DFT results

C11H10BrNO2 (space group P21) | r2SCAN+rVV10 | absolute value of eQV_zz/h at the bromine nucleus 506 MHz | position of the highest-frequency peak in the bromine NQR spectrum 253 MHz
Co2RuGa4 (space group I4/mmm) | r²SCAN | absolute value of eQV_zz/h at the ruthenium nucleus 10.4 MHz | position of the highest-frequency peak in the ruthenium NQR spectrum 3.11 MHz | V_zz at the Ga nucleus 9.44 ×10²¹ V/m² | quadrupole asymmetry parameter for gallium 0.59 | absolute value of eQV_zz/h at the gallium nucleus 39.0 MHz | position of the highest-frequency peak in the gallium NQR spectrum 20.6 MHz
CuMnSbS4 (space group Imma) | r²SCAN | absolute value of eQV_zz/h at the manganese nucleus 3.96 MHz | position of the highest-frequency peak in the manganese NQR spectrum 1.12 MHz | V_zz at the Sb nucleus 2.30 ×10²¹ V/m² | quadrupole asymmetry parameter for antimony 0.40 | absolute value of eQV_zz/h at the antimony nucleus 30.2 MHz | position of the highest-frequency peak in the antimony NQR spectrum 8.80 MHz
Ca3GaAl (space group Cmcm) | r²SCAN | absolute value of eQV_zz/h at the aluminum nucleus 1.58 MHz | position of the highest-frequency peak in the aluminum NQR spectrum 0.473 MHz
RbMnGaF6 (space group P312) | r2SCAN+U | absolute value of eQV_zz/h at the manganese nucleus 21.3 MHz | position of the highest-frequency peak in the manganese NQR spectrum 6.38 MHz | V_zz at the Ga nucleus 0.45 ×10²¹ V/m² | quadrupole asymmetry parameter for gallium 0.00 | absolute value of eQV_zz/h at the gallium nucleus 1.85 MHz | position of the highest-frequency peak in the gallium NQR spectrum 0.923 MHz
Pd2Zn (space group I4/mmm) | r²SCAN | absolute value of eQV_zz/h at the zinc nucleus 2.56 MHz | position of the highest-frequency peak in the zinc NQR spectrum 0.767 MHz
Cs2CrSe2S (space group C2/c) | r2SCAN+rVV10 | absolute value of eQV_zz/h at the sulfur nucleus 11.8 MHz | position of the highest-frequency peak in the sulfur NQR spectrum 5.97 MHz
Ba7Ge(BO3)6 (space group R-3) | r²SCAN | absolute value of eQV_zz/h at the boron nucleus 2.50 MHz | position of the highest-frequency peak in the boron NQR spectrum 1.28 MHz
Sr2Ag3InSn4 (space group P-4m2) | r²SCAN | absolute value of eQV_zz/h at the indium nucleus 106 MHz | position of the highest-frequency peak in the indium NQR spectrum 17.7 MHz
Mg2TiPt9 (space group P4/mmm) | r²SCAN | absolute value of eQV_zz/h at the titanium nucleus 2.06 MHz | position of the highest-frequency peak in the titanium NQR spectrum 0.442 MHz
Mg2Pd8Sb (space group Immm) | r²SCAN | absolute value of eQV_zz/h at the antimony nucleus 159 MHz | position of the highest-frequency peak in the antimony NQR spectrum 45.6 MHz
Ti6Bi2As (space group P-62m) | r²SCAN | absolute value of eQV_zz/h at the arsenic nucleus 33.1 MHz | position of the highest-frequency peak in the arsenic NQR spectrum 16.6 MHz
Ti2Ta2Rh (space group I4/mmm) | r²SCAN | absolute value of eQV_zz/h at the tantalum nucleus 1251 MHz | position of the highest-frequency peak in the tantalum NQR spectrum 268 MHz | V_zz at the Rh nucleus -7.06 ×10²¹ V/m² | quadrupole asymmetry parameter for rhodium 0.00
LaSc2Ag2In2 (space group R-3m) | r²SCAN | absolute value of eQV_zz/h at the indium nucleus 75.6 MHz | position of the highest-frequency peak in the indium NQR spectrum 12.6 MHz
Mg4Pd2Cu (space group R-3m) | r²SCAN | absolute value of eQV_zz/h at the copper nucleus 3.67 MHz | position of the highest-frequency peak in the copper NQR spectrum 1.84 MHz
LiCd4Ge5O14(OH) (space group P-1) | r²SCAN | absolute value of eQV_zz/h at the hydrogen nucleus 0.109 MHz | position of the highest-frequency peak in the hydrogen NQR spectrum 0.088 MHz